Calculated properties

According to r2SCAN, Li₄Pd₃Si (space group R32, #155) has a mean Bader atomic volume of lithium of 3.7 Å³, a mean Bader atomic volume of palladium of 29.4 Å³ and a mean Bader atomic volume of silicon of 12.9 Å³.

According to r²SCAN+rVV10, Na₂PbPaCl₈ (space group P2/m, #10) has a mean Bader atomic volume of sodium of 9.4 Å³, a mean Bader atomic volume of lead of 24.7 Å³, a mean Bader atomic volume of protactinium of 19.7 Å³ and a mean Bader atomic volume of chlorine of 34.8 Å³.